Within PBEsol, yttrium copper sulfide (YCuS2) (Cm) is found to have a conventional cell volume of 155.9 Å³, a number of atoms in the cell of 8 and a volume per atom of 19.49 Å³.
Within HISS, barium sulfide (BaS3) (P-421m) is found to have a unit-cell volume of 198.6 Å³ and a number of formula units Z of 2.
Ti3Ru2CoAl3 (P-62m) was studied in r2SCAN+rVV10, where its unit-cell volume (Z = 1) equals 129.8 Å³.
Within r2SCAN, the Lu-Fe-Ni-Al compound Lu2FeNi3Al2 (Pn-3m) is found to have a volume of the conventional unit cell of 236.3 Å³ and a number of formula units Z of 2.
Within vdW-DF3-opt2, CdZn5S5Se (P3m1) is found to have a conventional cell volume (12 atoms) of 252.2 Å³.
RbO4Cl (F-43m) was studied in PBE, where its conventional cell volume equals 475.2 Å³ and its number of atoms in the cell equals 24.
scandium tantalum oxide (ScTaO4) (I-4m2) was studied in AM05, where its unit cell volume equals 157.3 Å³ and its number of atoms in the cell equals 12.
Si5C2Ge3 (I-4m2) was studied in PBEsol, where its unit cell volume equals 322.1 Å³ and its number of formula units Z equals 2.
Within optPBE-vdW, the Ag-In compound Ag2In (Immm) is found to have a volume of the conventional unit cell (Z = 2) of 120.7 Å³.
lanthanum silver cadmium arsenide (LaAgCdAs2) (P3m1) was studied in r2SCAN, where its cell volume equals 121.6 Å³, its number of formula units Z equals 1 and its volume per atom equals 24.32 Å³.
Within PBEsol, rhenium platinum tin antimonide (Re2Pt2SnSb) (R3m) is found to have a unit cell volume (hexagonal axes, 18 atoms) of 346.1 Å³.
tungsten titanium molybdenum sulfide (W2TiMoS8) (Pmm2) was studied in GFN1-xTB (tight binding) (remark: doubtful: it relaxed to a cell whose proportions differ from the given one's by over 8%), where its volume of the conventional unit cell equals 205.4 Å³ and its number of formula units Z equals 1.
SrMg2TeO6 (C2/m) was studied in r2SCAN, where its unit cell volume (Z = 2) equals 281.0 Å³.
Within r2SCAN, hafnium titanium nitride (Hf5TiN6) (P-3m1) is found to have a volume of the unit cell of 136.7 Å³ and a number of formula units Z of 1.
the Sc-Cu-Al compound Sc2CuAl3 (R-3m) was studied in BEEF-vdW, where its cell volume V (hexagonal axes, 18 atoms) equals 311.1 Å³.
Within LDA, B2 CoAl (Pm-3m) is found to have a cell volume V of 21.92 Å³ and a number of formula units Z of 1.
In3GaAs3Sb (P4/mmm) was studied in r2SCAN, where its unit cell volume equals 189.1 Å³ and its number of atoms in the cell equals 8.
Within MACE-MPA-0 (machine-learned potential), ScZrSnN (P63mc) is found to have a unit cell volume (8 atoms) of 137.8 Å³.
Within r2SCANh, KEuGeS4 (P21) is found to have a unit cell volume of 369.0 Å³, a number of atoms in the cell of 14 and a volume per atom of 26.36 Å³.
Within optB88-vdW, chalcopyrite AuInTe2 is found to have a volume of the unit cell (16 atoms) of 556.0 Å³ and a volume per atom of 34.75 Å³.
platinum tin silicide (Pt5SnSi) (P4/mmm) was studied in r2SCAN, where its cell volume V (Z = 1) equals 111.4 Å³.
ZnO (P3m1) was studied in BLYP, where its unit cell volume equals 151.6 Å³ and its number of atoms in the cell equals 12.
trigonal Cr2S3 was studied in r2SCAN, where its volume of the unit cell (Z = 4) equals 345.8 Å³.
Within r2SCAN+D3(BJ), vacancy-ordered double perovskite Rb2TiCl6 (Fm-3m) is found to have a unit cell volume of 963.5 Å³ and a number of formula units Z of 4.